First-principles data

Crystal, Symmetry, Method, Remark, Result
Ca2 H6 Hg1, I4/mmm, PET-OMAD-S (machine-learned potential), -, unit cell volume (18 atoms) 194.8 Å³
In3 Mg2 Pd2 Sr1, Cm, optPBE-vdW, -, unit cell volume 377.0 Å³; number of formula units Z 2
As2 Ca4 O48 S11 Sn3, P1, r²SCANh, -, unit cell volume (Z = 1) 974.4 Å³
Au4 Bi1 Zn1, P4/mmm, r²SCAN, -, unit cell volume 114.2 Å³; number of atoms in the cell 6
As2 Ca1 Mg1 Sr1, Cmc21, r²SCAN+rVV10, -, unit cell volume 525.6 Å³; number of formula units Z 4; volume per atom 26.28 Å³
Al1 Cu3 In2 Pt6, C2/m, r²SCAN, -, unit cell volume 357.0 Å³; number of formula units Z 2
Bi1 Cu1 Te2, P3m1, GGA-PBE, -, unit cell volume (4 atoms) 134.5 Å³; volume per atom 33.63 Å³
AlGe2TaO6, Fm-3m, MACE-MPA-0 (machine-learned potential), -, unit cell volume 464.4 Å³; number of formula units Z 4
Ag3 Bi2 Fr1 Rb2, R-3m, MS2, -, unit cell volume (hexagonal axes) 859.4 Å³; number of formula units Z 3
Co1 Ga8 Ti2, P4/mmm, r²SCAN, -, unit cell volume 165.9 Å³; number of atoms in the cell 11
Cl6 La1 Np1, P-6, r²SCAN+U, -, unit cell volume 212.2 Å³; number of atoms in the cell 8
TiCu2Al, Fm-3m, HSE06, -, unit cell volume (16 atoms) 216.5 Å³
sigma-Ni2P2O7, P21/c, r²SCAN, not the ground state, unit cell volume 226.2 Å³; number of formula units Z 2; volume per atom 10.28 Å³
B4 magnesium sulfide, -, PET-OMat-S (machine-learned potential), -, unit cell volume (4 atoms) 92.31 Å³; volume per atom 23.08 Å³
Co11 Ir1, P-62m, BEEF-vdW, -, unit cell volume 136.5 Å³; number of atoms in the cell 12
Al3 La2 O9 Y1, P-3m1, GGA-PBE, -, unit cell volume 162.0 Å³; number of formula units Z 1